Calculated properties

Compound & Space group & System & Theory & Electronic specific-heat coefficient γ [mJ/(mol K²)] \\
\hline
Mn$_3$Fe$_3$Co$_2$Ni$_2$ & P4mm & -1.5% biaxial strain parallel to (001) & PBEsol+DMFT & 104.8 \\
Ni$_2$CrS$_4$ & I-42m & - & PBEsol+DMFT & 18.361 \\
SnVGe$_2$ & Pmc2$_1$ & - & PBEsol+DMFT & 10.160 \\
T′-La$_2$CuO$_4$ & - & shear strain of +5.4% between the [001] and [110] directions & PBEsol+DMFT & 2.639 \\